| formula | symmetry | system | measured | method | remark | result |
|---|---|---|---|---|---|---|
| barium magnesium germanide Ba3Mg4Ge4 | No. 71 | - | - | r2SCAN | - | average QTAIM atomic volume of Ba 27.9 Å3; average QTAIM atomic volume of Mg 8.9 Å3; average QTAIM atomic volume of Ge 43.1 Å3 |
| non-crystalline W45Ta23B32 | - | - | - | r2SCAN | a learned potential made the glass; not converged | Seebeck coefficient S at 300 K -4.5 uV/K |
| MnNi14Cu intermetallic | No. 123 | - | - | r2SCAN | - | atomic volume 11 Å^3/atom |
| LiICl2 | No. 166 | - | - | PBEsol | doubtful: it relaxed to a cell whose proportions differ from the given one's by over 8% | effective mass of electrons 1.57 m₀ |
| Au3Sn intermetallic | No. 221 | - | - | r2SCAN | - | atomic volume 19 Å^3/atom |
| strontium tin oxide SrSnO3 | No. 20 | - | - | r2SCAN | - | minimum Sn–O interatomic distance 2.04 Å; minimum Sr–O interatomic distance 2.47 Å |
| C4H2KN3O | No. 14 | - | - | r²SCAN+rVV10 | - | electric field gradient V_zz at K 1.19 ×10²¹ V/m²; electric field gradient asymmetry η at the potassium nucleus 0.63; absolute value of eQV_zz/h at the potassium nucleus 1.73 MHz; maximum potassium nuclear quadrupole resonance (NQR) frequency 0.921 MHz; electric field gradient V_zz at O -12.8 ×10²¹ V/m²; electric field gradient asymmetry η at the oxygen nucleus 0.83 |
| BeAg2GeO4 | No. 82 | - | - | r2SCAN | signs depend on the cell's orientation | r63 (electronic contribution) 2.81 pm/V; r41 (electronic contribution) 2.91 pm/V; r13 (electronic contribution) -0.66 pm/V; r51 (electronic contribution) -0.68 pm/V |
| YSc2Mg intermetallic | No. 99 | - | - | r2SCAN | - | electric field gradient V_zz at Y -2.49 ×10²¹ V/m²; electric field gradient asymmetry η at the yttrium nucleus 0.00; electric field gradient V_zz at Mg -0.58 ×10²¹ V/m²; electric field gradient asymmetry η at the magnesium nucleus 0.00; absolute value of eQV_zz/h at the magnesium nucleus 2.80 MHz; maximum magnesium nuclear quadrupole resonance (NQR) frequency 0.840 MHz |
| Li4AuTl3 intermetallic | No. 123 | - | - | r2SCAN | - | ρλ product along the least favorable axis 12.3 ×10⁻¹⁶ Ω m² |
| zinc-blende CdO | - | (111) facet, Cd-terminated, with O beneath | - | r2SCAN | - | WF 3.0 eV |
| barium magnesium antimonide Ba2Mg2Sb3 | No. 12 | - | - | r²SCAN+SOC | The undoped crystal's own electrons and holes change the coefficient by 10 μV/K or more up to 10¹⁸ per cm³ at 600 K and up to 10¹⁹ at 900 K, and the second set's often at heavier doping and lower temperature too. Those values hang on the gap, and on giving electrons and holes the same relaxation time. r2SCAN usually makes a gap too narrow. HSE06 gives these bands a gap of 0.68 eV | intrinsic thermopower at 300 K with a scattering rate proportional to the density of states -50 uV/K; intrinsic thermopower at 600 K with a scattering rate proportional to the density of states 59 uV/K; intrinsic thermopower at 900 K with a scattering rate proportional to the density of states 87 uV/K |
| Ge16Sb13Se71 glass | - | - | - | r²SCAN+rVV10 | a learned potential made the glass | site-averaged Ge Born charge 2.49 e; site-averaged Sb Born charge 2.77 e; site-averaged Se Born charge -1.06 e |
| CaMn2O2(PO4)2 | Fddd | - | - | r²SCAN+U | - | pressure derivative of the band gap 15.2 meV/GPa; theoretical band gap volume deformation potential -2.14 eV; theoretical volume deformation potential of the minimum direct band gap -2.43 eV; logarithmic derivative of the magnetic moment with respect to volume 0.45; bulk modulus 140 GPa |
| AuSnIn2 intermetallic | No. 6 | - | - | SevenNet-0 (machine-learned potential) | without LO-TO splitting | top zone-centre optical mode 112 cm⁻¹ |
| CoSi2 | I4/mcm | on the lattice of CoGe2 | - | r2SCAN | - | mean nearest-neighbour distance 2.490 Å; average distance from the Si site to its 5 nearest neighbors 2.505 Å |
| lithium lanthanum molybdenum oxide LiLaMo2O8 | No. 82 | - | - | HSE06 | - | theoretical direct gap E_g^dir 5.00 eV; theoretical band gap with SOC 4.98 eV |
| ScPt2Ga | P4/mmm | - | - | MACE-MPA-0 (machine-learned potential) | - | formation energy per atom -1.0 eV per atom |
| thorium americium oxide Th4AmO10 | No. 139 | - | - | r2SCAN | - | average QTAIM atomic volume of Th 17.0 Å3; average QTAIM atomic volume of Am 15.7 Å3; average QTAIM atomic volume of O 13.1 Å3 |
| CuCd2 intermetallic | No. 225 | - | - | HSE06 | - | theoretical energy gap 0.0 eV |
| Sc2O2S | No. 194 | calculated at 600 K | - | r2SCAN | - | phonon thermal conductivity in the a direction inside one 100 nm grain 6.6 W m-1 K-1; lattice thermal conductivity κ_L of an individual 100 nm crystallite along the b axis 6.6 W m-1 K-1; c-axis lattice thermal conductivity of a single 100 nm grain 4.4 W m-1 K-1 |
| C40 NbSi2 | - | (10-11) facet | NbSi2 (P6222): work function 4.18 eV (298 K) | PBEsol | - | WF 4.7 eV |
| Sb2OTe2 | No. 12 | - | - | r²SCAN+SOC | The undoped crystal's own electrons and holes change the coefficient by 10 μV/K or more up to 10¹⁹ per cm³ at 300 K, up to 10²⁰ at 600 K and up to 10²⁰ at 900 K, and the second set's often at heavier doping and lower temperature too. Those values, of which some even have their sign reversed, hang on the gap, and on giving electrons and holes the same relaxation time. r2SCAN usually makes a gap too narrow. HSE06 gives these bands a gap of 0.35 eV | intrinsic conductivity per unit relaxation time (σ/τ) at T = 300 K 0.20 ×10¹⁸ per Ω m s; intrinsic conductivity per unit relaxation time (σ/τ) at T = 600 K 2.9 ×10¹⁸ per Ω m s; intrinsic conductivity per unit relaxation time (σ/τ) at T = 900 K 8.0 ×10¹⁸ per Ω m s |
| ScWF6 | R-3 | - | - | r²SCAN+U shifted to the HSE06 gap | - | refractive index in the long-wavelength limit 1.57; high-frequency dielectric constant 2.47; refractive index n (λ = 589 nm) 1.60; optical birefringence (λ → ∞) 0.011; optical anisotropy Δn (589 nm) 0.014; Abbe no. 24 |